Calculated properties

Crystal, Symmetry, Functional, Result
rhombohedral CoTi4(PO4)6, R-3, r²SCAN+U, conduction-band effective mass parallel to the ab plane 24 mₑ; electron effective mass along c 29 mₑ
triclinic Co15O28, P-1, r²SCAN+U, electron effective mass along an axis tilted 5 degrees from [101] 4.8 mₑ; electron effective mass m* along a direction tilted 21° from the reciprocal axis b* 36 mₑ
trigonal Tl2GeF6, P-3m1, r2SCAN meta-GGA, conduction-band effective mass parallel to the ab plane 0.51 mₑ; electron effective mass along c 0.69 mₑ
orthorhombic Rb3TaS4, Pnma, r²SCAN+rVV10, m_e*[100] 1.8 mₑ; electron effective mass along c 2.7 mₑ; electron effective mass along b 3.5 mₑ
NaNiCl4, P-1, r²SCAN+U+rVV10, electron effective mass along an axis tilted 14 degrees from [011] 0.91 mₑ; electron effective mass along an axis tilted 17 degrees from [1−11] 2.4 mₑ
orthorhombic AgIrF7, Pnma, r2SCAN meta-GGA, m_e*[100] 0.57 mₑ; electron effective mass along c 0.68 mₑ; electron effective mass along b 3.0 mₑ
VS2I2, P-1, r²SCAN+rVV10, effective mass of conduction electrons along a direction inclined 14° to the reciprocal lattice vector a* 4.1 mₑ; effective electron mass along a direction 17° from [010] 8.7 mₑ; electron effective mass along an axis tilted 16 degrees from [011] 12 mₑ
monoclinic MgGaAlTe2Se2, C2, r²SCAN+rVV10, effective mass m_n* for electrons 3° away from the a axis 0.29 mₑ; electron effective mass along b 0.35 mₑ; electron effective mass at 3° from the normal to the ab plane 0.41 mₑ